Simulation summary

Pt2AuIn2 (P4/mbm) was studied in r2SCAN meta-GGA, where its imaginary part of the interband dielectric function at 3 eV equals 9.3 and its imaginary part of the interband dielectric function at 5 eV equals 7.2. Within r2SCAN meta-GGA, Ru2B3 (P63/mmc) is found to have an imaginary part of the interband dielectric function at 3 eV of 19 and an imaginary part of the interband dielectric function at 5 eV of 11. Within r2SCAN meta-GGA, Pd3Si (C2/m) is found to have an imaginary part of the interband dielectric function at 0.5 eV of 71, an imaginary part of the interband dielectric function at 0.75 eV of 58, an imaginary part of the interband dielectric function at 1 eV of 48, an imaginary part of the interband dielectric function at 1.25 eV of 40, an imaginary part of the interband dielectric function at 1.5 eV of 32 and an imaginary part of the interband dielectric function at 2 eV of 25. Within r2SCAN meta-GGA, Pd4AuSb (C2/m) is found to have an imaginary part of the interband dielectric function at 3 eV of 11 and an imaginary part of the interband dielectric function at 5 eV of 6.9. TmWC2 (Pnma) was studied in r2SCAN meta-GGA, where its imaginary part of the interband dielectric function at 0.5 eV equals 52, its imaginary part of the interband dielectric function at 0.75 eV equals 37, its imaginary part of the interband dielectric function at 1 eV equals 23, its imaginary part of the interband dielectric function at 1.25 eV equals 14, its imaginary part of the interband dielectric function at 1.5 eV equals 11 and its imaginary part of the interband dielectric function at 2 eV equals 19. Rb2Sc2Bi2S (I4/mmm) was studied in r2SCAN+rVV10, where its imaginary part of the interband dielectric function at 3 eV equals 7.8 and its imaginary part of the interband dielectric function at 5 eV equals 4.8. Within r2SCAN meta-GGA, V6CoPd (Pm-3) is found to have an imaginary part of the interband dielectric function at 0.5 eV of 115, an imaginary part of the interband dielectric function at 0.75 eV of 82, an imaginary part of the interband dielectric function at 1 eV of 65, an imaginary part of the interband dielectric function at 1.25 eV of 66, an imaginary part of the interband dielectric function at 1.5 eV of 56 and an imaginary part of the interband dielectric function at 2 eV of 35. Within r2SCAN meta-GGA, Pd8Cu2Al (C2/m) is found to have an imaginary part of the interband dielectric function at 3 eV of 11 and an imaginary part of the interband dielectric function at 5 eV of 5.4. Cu3Bi (P-3m1) was studied in r2SCAN+rVV10, where its imaginary part of the interband dielectric function at 0.5 eV equals 69, its imaginary part of the interband dielectric function at 0.75 eV equals 35, its imaginary part of the interband dielectric function at 1 eV equals 32, its imaginary part of the interband dielectric function at 1.25 eV equals 29, its imaginary part of the interband dielectric function at 1.5 eV equals 29 and its imaginary part of the interband dielectric function at 2 eV equals 11. Within r2SCAN meta-GGA, ScMg5 (P4/mmm) is found to have an imaginary part of the interband dielectric function at 0.5 eV of 55, an imaginary part of the interband dielectric function at 0.75 eV of 53, an imaginary part of the interband dielectric function at 1 eV of 66, an imaginary part of the interband dielectric function at 1.25 eV of 56, an imaginary part of the interband dielectric function at 1.5 eV of 39 and an imaginary part of the interband dielectric function at 2 eV of 21. Within r2SCAN meta-GGA, HfNiCuAl (F-43m) is found to have an imaginary part of the interband dielectric function at 3 eV of 14 and an imaginary part of the interband dielectric function at 5 eV of 13. Pd7AgGa2 (I4/mmm) was studied in r2SCAN meta-GGA, where its imaginary part of the interband dielectric function at 0.5 eV equals 46, its imaginary part of the interband dielectric function at 0.75 eV equals 41, its imaginary part of the interband dielectric function at 1 eV equals 31, its imaginary part of the interband dielectric function at 1.25 eV equals 26, its imaginary part of the interband dielectric function at 1.5 eV equals 24 and its imaginary part of the interband dielectric function at 2 eV equals 18. Within r2SCAN meta-GGA, MgIn5Sn2 (Pbam) is found to have an imaginary part of the interband dielectric function at 3 eV of 5.7 and an imaginary part of the interband dielectric function at 5 eV of 1.2. Within r2SCAN meta-GGA, Co2IrAl4 (R-3m) is found to have an imaginary part of the interband dielectric function at 0.5 eV of 95, an imaginary part of the interband dielectric function at 0.75 eV of 55, an imaginary part of the interband dielectric function at 1 eV of 35, an imaginary part of the interband dielectric function at 1.25 eV of 23, an imaginary part of the interband dielectric function at 1.5 eV of 16 and an imaginary part of the interband dielectric function at 2 eV of 12. Within r2SCAN meta-GGA, PuAgSn (P63/mmc) is found to have an imaginary part of the interband dielectric function at 3 eV of 11 and an imaginary part of the interband dielectric function at 5 eV of 9.1. CaPdGa (Pnma) was studied in r2SCAN meta-GGA, where its imaginary part of the interband dielectric function at 0.5 eV equals 75, its imaginary part of the interband dielectric function at 0.75 eV equals 42, its imaginary part of the interband dielectric function at 1 eV equals 30, its imaginary part of the interband dielectric function at 1.25 eV equals 25, its imaginary part of the interband dielectric function at 1.5 eV equals 19 and its imaginary part of the interband dielectric function at 2 eV equals 11. Within r2SCAN meta-GGA, Ca2Ir2In3 (C2/m) is found to have an imaginary part of the interband dielectric function at 0.5 eV of 49, an imaginary part of the interband dielectric function at 0.75 eV of 37, an imaginary part of the interband dielectric function at 1 eV of 30, an imaginary part of the interband dielectric function at 1.25 eV of 23, an imaginary part of the interband dielectric function at 1.5 eV of 21 and an imaginary part of the interband dielectric function at 2 eV of 13. Within r2SCAN meta-GGA, V5MoAl2 (P-4m2) is found to have an imaginary part of the interband dielectric function at 3 eV of 22 and an imaginary part of the interband dielectric function at 5 eV of 9.9. Ag2SeS (Cm) was studied in r2SCAN meta-GGA, where its imaginary part of the interband dielectric function at 0.5 eV equals 24, its imaginary part of the interband dielectric function at 0.75 eV equals 42, its imaginary part of the interband dielectric function at 1 eV equals 44, its imaginary part of the interband dielectric function at 1.25 eV equals 29, its imaginary part of the interband dielectric function at 1.5 eV equals 18 and its imaginary part of the interband dielectric function at 2 eV equals 11. Ca12Zn6Al (Im-3) was studied in r2SCAN meta-GGA, where its imaginary part of the interband dielectric function at 3 eV equals 4.0 and its imaginary part of the interband dielectric function at 5 eV equals 3.1. Pd2Pt6Cu (P-6m2) was studied in r2SCAN meta-GGA, where its imaginary part of the interband dielectric function at 0.5 eV equals 142, its imaginary part of the interband dielectric function at 0.75 eV equals 78, its imaginary part of the interband dielectric function at 1 eV equals 45, its imaginary part of the interband dielectric function at 1.25 eV equals 31, its imaginary part of the interband dielectric function at 1.5 eV equals 24 and its imaginary part of the interband dielectric function at 2 eV equals 17. PrCrGe3 (P63/mmc) was studied in r2SCAN meta-GGA, where its imaginary part of the interband dielectric function at 0.5 eV equals 38, its imaginary part of the interband dielectric function at 0.75 eV equals 27, its imaginary part of the interband dielectric function at 1 eV equals 25, its imaginary part of the interband dielectric function at 1.25 eV equals 23, its imaginary part of the interband dielectric function at 1.5 eV equals 27 and its imaginary part of the interband dielectric function at 2 eV equals 27. Y2AuZn4Al3 (P-4m2) was studied in r2SCAN meta-GGA, where its imaginary part of the interband dielectric function at 3 eV equals 17 and its imaginary part of the interband dielectric function at 5 eV equals 7.3. AuZnGa (F-43m) was studied in r2SCAN meta-GGA, where its imaginary part of the interband dielectric function at 3 eV equals 14 and its imaginary part of the interband dielectric function at 5 eV equals 3.4.